{"compound": "Ti3Ir2CuGa2Al", "space_group": "#38", "method": "r²SCAN", "C44 [GPa]": 88.2, "C55 [GPa]": 102, "C66 [GPa]": 100}